Calculated properties

crystal & space group & case & method & remark & result \\
\hline
Ag2HgSnTe3S & Cm, no. 8 & - & r2SCAN+rVV10 & - & formation enthalpy -0.17 eV/atom \\
Mg3MnI8 & R-3m, no. 166 & - & HSE06 & - & calculated E_g^dir 3.78 eV; calculated E_gap with SO coupling 3.71 eV \\
RuCu2Pt2Pd4 & Imm2 & - & PET-OMat-S (machine-learned potential) & - & lowest zone-centre optic mode frequency (negative when imaginary) 89.01 1/cm \\
BaBiSbO6 & P-31c & Co on Bi's site & r2SCAN with HSE06 band edges & further charges may be stable & no-phonon line energy for electron trapping by the defect in charge state +1 2.21 eV; Franck-Condon shift d_FC for capture of an electron by a center of charge +1 0.65 eV; mean phonon energy of the q → q − 1 electron-capture transition with q = +1 55 meV; lower bound on the Huang–Rhys factor S for electron capture in charge state +1 11.9; classical barrier for nonradiative electron capture in the +1 charge state 0.93 eV; luminescence band maximum for radiative capture of an electron by the defect with charge +1 1.56 eV \\
SrPdAg3 & P2_1/m, no. 11 & - & r2SCAN & - & ε_1 at 633 nm -9.0; imaginary part of the dielectric constant at a wavelength of 633 nm 9.0 \\
Rb3LaEr2Te6 & C2/m, no. 12 & - & r2SCAN+rVV10 & - & electron effective mass along the b axis 0.47 m_e; electron effective mass at 2° from the a axis 0.48 m_e; m_e* at 2° from the ab-plane normal 0.71 m_e \\
La5Au2N2 & Ima2, no. 46 & - & r2SCAN+rVV10 & - & formation enthalpy -1.06 eV/atom \\
V2MnCo9 & P4/mmm, no. 123 & - & r2SCAN with spin–orbit coupling & - & V orbital magnetic moment (spin quantization axis along a) -0.017 Bohr magnetons \\